{"formula": "Sc₅GaN₆", "sg": "P4/mmm", "xc": "PET-OMAD-S (machine-learned potential)", "conventional cell volume [Å³]": 130.8, "number of atoms in the cell": 12}
{"formula": "Sr₃La₂CoFe₄O₁₅", "sg": "R3̄m", "xc": "r2SCAN+U", "conventional cell volume (hexagonal axes) [Å³]": 866.2, "number of atoms in the cell": 75, "volume per atom [Å³]": 11.55}
{"formula": "ZnFeAuSe₃", "sg": "P222", "xc": "r2SCAN+rVV10", "conventional cell volume (72 atoms) [Å³]": 1639}
{"formula": "FeIr₂Al₄", "sg": "P4₂/mmc", "xc": "DFT (PBEsol)", "conventional cell volume [Å³]": 198.6, "number of formula units Z": 2}
{"formula": "RaTi₂O₅", "sg": "Pnma", "xc": "r2SCANh", "conventional cell volume (Z = 4) [Å³]": 450.6}
{"formula": "LaNbSi2", "sg": "Pmn21", "xc": "DFT (PBE)", "conventional cell volume [Å³]": 159.0, "number of atoms in the cell": 8}
{"formula": "PbGe", "sg": "P3m1", "xc": "DFT (PBEsol)", "conventional cell volume (6 atoms) [Å³]": 158.3}
{"formula": "Bi₃Sb₃SeS₂Te₆", "sg": "Cm", "xc": "MACE-MPA-0+D3(BJ) (machine-learned potential)", "conventional cell volume (30 atoms) [Å³]": 911.3}